When SnO (Fm-3m) is calculated with rev-vdW-DF2, the unit cell volume is 131.9 Å³, the number of atoms in the cell is 8 and the volume per atom is 16.48 Å³.
When cubic barium zirconate is calculated with revPBE, the cell volume (Z = 1) is 76.70 Å³ and the volume per atom is 15.34 Å³.
When NaLiLa4Co2O12 (P21/c) is calculated with r2SCAN, the unit cell volume is 470.0 Å³ and the number of atoms in the cell is 40.
When tetragonal NPbPt (P4_2/mmc) is calculated with LDA, the cell volume is 111.4 Å³ and the number of formula units Z is 2.
We ran PBEsol on orthorhombic InKSe4Zn2 (I222) and found that its cell volume is 433.0 Å³ and its number of atoms in the cell is 16.
We ran PET-MAD-S 1.6 (machine-learned potential) on rhombohedral LiScTe2 (R-3m) and found that its unit-cell volume (hexagonal axes, 12 atoms) is 312.5 Å³ and its volume per atom is 26.04 Å³.
We ran r2SCAN on monoclinic Bi2La5O12 (C2/m) and found that its conventional cell volume (38 atoms) is 633.5 Å³ and its volume per atom is 16.67 Å³.
We ran MACE-MPA-0 (machine-learned potential) on Ba4P2S (Cmce) and found that its unit cell volume is 1084 Å³ and its number of formula units Z is 4.
When Zn2GaAl3O8 (Cm) is calculated with SevenNet-0 (machine-learned potential), the volume of the unit cell is 288.6 Å³ and the number of formula units Z is 2.
When monoclinic Ga16La8O35Zn (C2/m) is calculated with HSE06, the unit cell volume (120 atoms) is 1621 Å³ and the volume per atom is 13.51 Å³.
We ran optB86b-vdW on ScNiGa5 (P4/mmm) and found that its unit cell volume (Z = 1) is 112.8 Å³.
We ran AM05 on trigonal Al2Cu2Rh (P3m1) and found that its unit cell volume is 71.00 Å³ and its number of formula units Z is 1.